Simulation summary

rhombohedral Zr₃Fe₈Co (R3m); r²SCAN; mean Bader atomic volume of zirconium 14.0 Å^3; mean Bader atomic volume of iron 14.1 Å^3; mean Bader atomic volume of cobalt 15.1 Å^3